magnesium monoxide, defect pair of Na substituting for Mg and N substituting for O by DFT-HSE06 => transition level ε(0/3+) measured from the VBM 0.81 eV, transition level ε(0/3+) measured down from the CBM 5.73 eV, transition level ε(-/0) measured from the VBM 1.62 eV, transition level ε(-/0) measured down from the CBM 4.92 eV, transition level ε(2-/-) measured from the VBM 3.51 eV, transition level ε(2-/-) measured down from the CBM 3.03 eV
quartz-type boron orthophosphate by DFT-HSE06 => calculated VBM–CBM gap 9.31 eV
FeInZr2 (space group No. 123) by DFT-r2SCAN (remark: doubtful: it relaxed to a cell whose proportions differ from the given one's by over 8%) => min. optical phonon freq. at Γ (imag. as negative) 100.2 cm^-1, reflectance at 589 nm 53.98 %, n at 589 nm 3.955, extinction coefficient k at 589 nm 3.134, n at 193 nm 1.197, extinction coefficient k at 193 nm 2.289
AsCa2Ni4P3 (space group No. 115) by DFT-r2SCAN => R at λ = 450 nm 33 %, R at λ = 550 nm 45 %, R at λ = 633 nm 56 %, R at λ = 650 nm 57 %
BeHg2Te3 (space group No. 36) by DFT-PBEsol => bulk modulus B 47 GPa
AgCuCdGeS4 (space group No. 31), random solid solution by DFT-HSE06 => calculated band gap with SOC 1.60 eV, calculated bandgap bowing coefficient b 0.44 eV
Au2Ca3Sn3 (space group No. 63) by DFT-r2SCAN => gold 5d occupation number per atom 9.7, barycentre of the filled part of the Au 5d band referenced to the Fermi energy -4.90 eV, tin 5s occupation number per atom 1.6, barycentre of the filled part of the Sn 5s band referenced to the Fermi energy -7.34 eV, tin 5p occupation number per atom 3.6, barycentre of the filled part of the Sn 5p band referenced to the Fermi energy -2.33 eV
51R-carborundum by DFT-r2SCAN => ∂E_g/∂p 0.9 meV/GPa, calculated band-gap deformation potential dE_g/d ln V -0.21 eV, calculated direct-gap volume deformation potential a_V -0.46 eV, hydrostatic bulk modulus 228 GPa; vs lab value: SiC (3C, F-43m): pressure slope of the gap = -3.4 meV/GPa (from re-analysis of measured pressure data); SiC (cubic, F-43m): bulk modulus = 210 GPa (293 K, polycrystal average from single-crystal data)